First-principles data

With PBEsol+DMFT, we obtain for a neutral Ba vacancy (site 2 of 2) in Ba3MgFe2O9 in P-3m1 (30-atom cell) a long-time d-shell moment in the paramagnet (maximum over sites) of 2.717 Bohr magnetons and a maximum instantaneous local moment of a d shell of 3.012 Bohr magnetons.

With PBEsol+DMFT, we obtain for ScTiCoZn in P4mm a long-time d-shell moment in the paramagnet (maximum over sites) of 0.371 Bohr magnetons, a maximum instantaneous local moment of a d shell of 1.676 Bohr magnetons and a quasiparticle mass enhancement of 1.349.

Calculations on Fe1 Li1 Nb1 Sn1 in F$\bar{4}$3m (-0.5% equibiaxial strain in (001)) with PBEsol+DMFT yield a long-time d-shell moment in the paramagnet (maximum over sites) of 0.076 Bohr magnetons and a maximum instantaneous local moment of a d shell of 1.738 Bohr magnetons.

Calculations on Ba2FePbF6 in P4/mmm with PBEsol+DMFT yield a long-time d-shell moment in the paramagnet (maximum over sites) of 2.941 Bohr magnetons and a maximum instantaneous local moment of a d shell of 2.960 Bohr magnetons.

Calculations on LaNiO2 in P4/mmm with PBEsol+DMFT yield a long-time d-shell moment in the paramagnet (maximum over sites) of 0.808 Bohr magnetons and a maximum instantaneous local moment of a d shell of 1.082 Bohr magnetons.

With PBEsol+DMFT, we obtain for a Fe substitutional on Si in A15 Cr$_{3}$Si (12.5% Fe-doped) a long-time d-shell moment in the paramagnet (maximum over sites) of 1.047 Bohr magnetons and a maximum instantaneous local moment of a d shell of 2.037 Bohr magnetons.

Calculations on a two-dimensional crystal of Mn1 Te6 Ti2 in C2/m (1-layer slab) with PBEsol+DMFT yield a long-time d-shell moment in the paramagnet (maximum over sites) of 3.192 Bohr magnetons and a maximum instantaneous local moment of a d shell of 3.405 Bohr magnetons.

With PBEsol+DMFT, we obtain for Ni1 O9 Sb2 Sr3 in P$\bar{3}$m1 a long-time d-shell moment in the paramagnet (maximum over sites) of 1.838 Bohr magnetons and a maximum instantaneous local moment of a d shell of 1.883 Bohr magnetons.

With PBEsol+DMFT, we obtain for Ca1 Cu1 O2 in Cmmm a long-time d-shell moment in the paramagnet (maximum over sites) of 0.780 Bohr magnetons and a maximum instantaneous local moment of a d shell of 0.916 Bohr magnetons.

With PBEsol+DMFT, we obtain for a Cu substitutional on Ni (site 3 of 4) in Co1 Fe2 Ni4 Pt7 in P4mm (25% Cu-doped) a long-time d-shell moment in the paramagnet (maximum over sites) of 2.596 Bohr magnetons and a maximum instantaneous local moment of a d shell of 2.829 Bohr magnetons.

Calculations on Ca1 Co2 Ge2 in I4/mmm with PBEsol+DMFT yield a long-time d-shell moment in the paramagnet (maximum over sites) of 0.112 Bohr magnetons, a maximum instantaneous local moment of a d shell of 1.387 Bohr magnetons and a quasiparticle mass enhancement of 1.282.

Calculations on 1T-NbTe$_{2}$ (at p = 2 GPa) with PBEsol+DMFT yield a long-time d-shell moment in the paramagnet (maximum over sites) of 0.164 Bohr magnetons, a maximum instantaneous local moment of a d shell of 1.769 Bohr magnetons and a quasiparticle mass enhancement of 1.125.

Calculations on Cr1 Mo1 N4 Nb2 in P$\bar{6}$m2 with PBEsol+DMFT yield a long-time d-shell moment in the paramagnet (maximum over sites) of 0.724 Bohr magnetons, a maximum instantaneous local moment of a d shell of 2.022 Bohr magnetons and a quasiparticle mass enhancement of 1.478.

Calculations on Cu4 Mn1 Se4 in I$\bar{4}$2m with PBEsol+DMFT yield a long-time d-shell moment in the paramagnet (maximum over sites) of 3.779 Bohr magnetons and a maximum instantaneous local moment of a d shell of 3.915 Bohr magnetons.

With PBEsol+DMFT, we obtain for Hf1 Se8 V2 Zr1 in P2/m (at p = 4 GPa) a long-time d-shell moment in the paramagnet (maximum over sites) of 0.859 Bohr magnetons, a maximum instantaneous local moment of a d shell of 1.984 Bohr magnetons and a quasiparticle mass enhancement of 1.757.

Calculations on a Hf substitutional on vanadium (site 2 of 4) in Ca1 O10 V4 in Pm (site fraction 1/8) with PBEsol+DMFT (remark: doubtful: differences from other cells or methods may come from unequal k-meshes, smearings or other settings) yield a long-time d-shell moment in the paramagnet (maximum over sites) of 0.913 Bohr magnetons and a maximum instantaneous local moment of a d shell of 1.598 Bohr magnetons.